DFT results

P63/mmc Lu(0001) on Pa-3 RuTe2(111) by r2SCAN+rVV10 with HSE06 band edges (remark: this method failed a lab check: a barrier's change between two metals on one substrate) → Schottky barrier height for electrons -0.34 eV, Schottky barrier height for holes 1.04 eV
NaGaTe2 [P-4m2], on the lattice of AgGaTe2 by B1WC → computed smallest direct gap 1.364 eV, median photon energy of the optical transitions 5.508 eV
ordered NaBa₁.₅Ca₂.₅B₃N₆ (120) surface [P2/m] by r²SCAN (remark: may be polar) → surface energy σ 1.08 J m⁻²
Ga₂Cu₄Sc₃ [P3̄m1] by r²SCAN → D(EF) 0.33 per eV per atom
PbBiO2At [I4mm] by r²SCAN → hole eff. mass (ab plane) 0.41 m₀
InNb₂Ti₂ [C2/m] by r²SCAN → unsigned quadrupole coupling constant (QCC) of Nb 50.6 MHz, highest Nb NQR frequency 8.37 MHz, EFG tensor eigenvalue Vzz for In 10.9 ×10²¹ V/m², ηQ(In) 0.36, unsigned quadrupole coupling constant (QCC) of In 203 MHz, highest In NQR frequency 33.5 MHz
FeMn₂GeN [P4/mmm] by r²SCAN → average atomic basin volume of manganese from Bader analysis 10.6 Å^3, average atomic basin volume of iron from Bader analysis 11.0 Å^3, average atomic basin volume of germanium from Bader analysis 19.4 Å^3, average atomic basin volume of nitrogen from Bader analysis 9.3 Å^3
SrCa2O3 [P-3m1], electrons by r2SCAN with spin–orbit coupling → S (600 K, doping 1e+18 cm⁻³) -616 μV/K, S (600 K, doping 1e+19 cm⁻³) -418 μV/K, S (600 K, doping 1e+20 cm⁻³) -226 μV/K, S (600 K, doping 1e+21 cm⁻³) -75 μV/K
CoTi₄Se₈ [C2/m] by PET-OMat-S (machine-learned potential) → cell volume per atom 20.0 Å^3/atom
GaMg₄Ba [Pmma] by r²SCAN → ρ × λ (worst axis) 53.1 ×10⁻¹⁶ Ω m²
TiCu₂Se₃ [C2/m], vacant Se site, most favourable growth environment for this defect, position 4i, (x, y, z) = (0.42, 0, 0.64) by r2SCAN with HSE06 band edges → formation energy with the Fermi level at midgap 2.17 eV
Pd₆HfLi [P4/mmm] by r²SCAN → nearest-neighbour Li–Pd distance 2.76 Å, NN Pd–Pd separation 2.77 Å, nearest-neighbour Hf–Pd distance 2.78 Å